Simulation summary

[r2SCAN] ThMnNi4 (space group F-43m), (100) surface: adsorption energy of whole N2 in r2SCAN = -0.80 eV
[r2SCAN] Pa2ZrN3 (space group Immm), (011) surface: adsorption energy of whole N2 in r2SCAN = -3.73 eV